Computed values

Ga₂Sn₃Br₈ (C2/m, no. 12) was studied in r2SCAN+rVV10, where its occupation n_4s per Ga atom equals 1.9, its Ga 4s-band center vs. VBM (occupied states) equals -3.49 eV, its occupation n_4p per Ga atom equals 1.0, its occupation n_5s per Sn atom equals 1.9, its Sn 5s-band center vs. VBM (occupied states) equals -5.56 eV and its occupation n_5p per Sn atom equals 1.5.
Within r2SCAN shifted to the HSE06 gap, SiP2O7 (P21/c) is found to have a principal refractive index at 589 nm (33° from a) of 1.68, a n(589 nm) at 47° from c of 1.69 and a refractive index at 589 nm for light polarized along b of 1.70.
LiIr(SO₄)₂ (C2/m, no. 12) was studied in r2SCAN meta-GGA, where its occupation n_5d per Ir atom equals 7.1, its Ir 5d-band center vs. VBM (occupied states) equals -2.12 eV, its occupation n_3p per S atom equals 1.2, its S 3p-band center vs. VBM (occupied states) equals -8.11 eV, its occupation n_2p per O atom equals 4.9 and its O 2p-band center vs. VBM (occupied states) equals -4.97 eV.
W₆SnPb (Pm3̄, no. 200) (1:1 superlattice) was studied in optPBE-vdW, where its E_f equals 0.64 eV per atom.